First-principles data

| Formula | Space group | System | Theory | Result |
|---|---|---|---|---|
| (11$\bar{2}$0) NiRu surface | P3m1, No. 156 | 5.2-Å-thick slab | HSE06 | electronic density of states near the Fermi level (within about 0.2 eV) 0.387 states/eV per atom; spin polarization around the Fermi energy -11.14 %; largest local spin magnetic moment μ$_{spin}$ 2.099 Bohr magnetons |
| CuTa$_3$ | P4/mmm, No. 123 | - | revTPSS | electronic density of states near the Fermi level (within about 0.2 eV) 0.946 states/eV per atom; Fermi velocity averaged over the Fermi surface 3.509 10⁵ m/s |